DFT results

Compound & System & Method & Root-mean-square displacement of Te along one axis at 298 K by r2SCAN with dispersion forces [Å] \\
\hline
B8 MgTe & element: Te & r2SCAN+rVV10, harmonic & 0.098 \\